Computed values

crystal & symmetry & method & result \\
\hline
tetragonal Zr5Zn4 & #139 & r²SCAN & cell volume 342.7 Å³; number of atoms in the cell 18 \\
triclinic BaAl2SiSe6 & #1 & PBEsol & cell volume (10 atoms) 257.3 Å³ \\